Calculated properties

HSE06 predicts that Cu3As4O6F6 in Cm has a calculated least direct gap of 3.46 eV. HSE06 gives C14H10N2O2 in P-1 a calculated least direct gap of 2.48 eV and a calculated band gap with spin-orbit coupling of 2.46 eV.